{"formula": "Au2AsTe", "sg": "Cm, monoclinic", "xc": "r2SCAN+rVV10", "average Bader volume of Au [Å^3]": 22.5, "average Bader volume of As [Å^3]": 21.1, "average Bader volume of Te [Å^3]": 27.9}
{"formula": "LiH3N3C3O3Cl", "sg": "R3m, rhombohedral", "xc": "r²SCAN", "lowest zone-center optical phonon frequency (negative if imaginary) [cm⁻¹]": 46.99, "ε_∞ (isotropic average)": 2.514, "static refractive index n(0) averaged over directions": 1.585, "birefringence (n_e − n_o)": -0.273}
{"formula": "Ga5P2As2Sb", "sg": "R3m, rhombohedral", "xc": "LDA", "remark": "doubtful: it includes the strain energy of another functional's geometry", "heat of formation [eV per atom]": -0.26}
{"formula": "Ga3AsSb2", "sg": "Pmm2, orthorhombic", "case": "neutral Ga monovacancy (site 3 of 4), 24-atom cell, from the pure elements", "xc": "OFR2", "remark": "doubtful: it includes the strain energy of another functional's geometry", "E_form [eV]": 2.60}
{"formula": "Y2ZnRuO6", "sg": "P2_1, monoclinic", "xc": "r²SCAN", "mean atomic volume [Å³ per atom]": 12.6}
{"formula": "C2N2Te3", "sg": "Pnma, orthorhombic", "case": "+2.4% biaxial strain in the (100) plane", "xc": "r2SCAN+D3(BJ)", "mean atomic volume [Å³ per atom]": 26.3}
{"formula": "Cs2AgSbCl6 double perovskite", "sg": "Fm-3m", "case": "(311) surface", "xc": "r2SCAN+rVV10", "remark": "perhaps lowered by a distortion", "surface formation energy [J m-2]": 0.30}
{"formula": "γ-Na2B4O7", "sg": "P-1", "case": "neutral O vacancy, site 2i at 0.17 0.95 0.21, O-rich", "xc": "r²SCAN", "formation energy of the unrelaxed defect [eV]": 7.08, "change in total magnetic moment [μ_B]": 0.0}
{"formula": "Ca4Nb2O9", "sg": "P2_1/c, monoclinic", "case": "Sm atom occupying a Ca lattice site, site 4e at 0.29 0.5 0.77, in the growth that favours it most", "xc": "r2SCAN with HSE06 band edges", "remark": "further charges may be stable", "formation energy (charge +1, Fermi level at VBM) [eV]": -4.09, "formation energy (charge 0, Fermi level at VBM) [eV]": 0.26}
{"formula": "alpha-magnesium orthosilicate", "case": "self-trapped hole (STH)", "xc": "r²SCAN", "trapping energy E_trap [eV]": 0.74, "height of the level above the top of the valence band [eV]": 2.14, "energy cost of the lattice distortion [eV]": 1.40}
{"formula": "alpha-lithium nitride", "xc": "revPBE+D3", "heat of formation [eV per atom]": -0.50, "expt.": "formation enthalpy = -164.6 kJ/mol (298 K)"}
{"formula": "Y4C2O", "sg": "Imma, orthorhombic", "xc": "r²SCAN", "EFG V_zz (O) [×10²¹ V/m²]": 1.15, "η_Q(O)": 0.04, "size of the O NMR quadrupolar coupling C_Q [MHz]": 0.710, "O NQR frequency ν_NQR (highest line) [MHz]": 0.213}
{"formula": "PdPt2Be3", "sg": "P-3m1, trigonal", "xc": "r²SCAN", "heat of formation [eV per atom]": -0.71}
{"formula": "FePt3Al", "sg": "C2/c, monoclinic", "xc": "r²SCAN", "N_3d(E_F) of Fe in states/(eV·Fe atom)": 0.63, "N_5d(E_F) of Pt in states/(eV·Pt atom)": 0.30, "N_3p(E_F) of Al in states/(eV·Al atom)": 0.22}
{"formula": "Ti8O13", "sg": "R-3, rhombohedral", "xc": "r2SCAN+U", "heat of formation [eV per atom]": -3.17}
{"formula": "C18H18Cu3N18Na2O6", "sg": "P-1, triclinic", "xc": "r2SCAN+rVV10", "layer exfoliation energy [meV Å⁻²]": 14.1, "E_exfoliation [meV atom⁻¹]": 16, "monolayer IP [eV]": 5.34, "monolayer EA [eV]": 4.31}